Computed values

When monoclinic AuSnP2 in C2/m, No. 12 is calculated with r2SCAN (remark: metallic, and in good metals electrons carry most of the heat), the ratio of bulk to shear moduli (K/G) is 1.78, the speed of sound (longitudinal) is 4.10 km s⁻¹, the vt is 2.32 km s⁻¹, the Debye-averaged speed of sound is 2.58 km s⁻¹, the ΘD is 279 K and the minimum lattice contribution to the thermal conductivity is 0.64 W m⁻¹ K⁻¹.

We ran PBEsol+DMFT on L12 VPd3 and found that its highest long-lived on-site d-electron moment in the paramagnetic (PM) phase is 1.716 μB, its largest equal-time local magnetic moment of any d shell is 2.437 μB and its quasiparticle mass enhancement factor m*/mb is 2.555.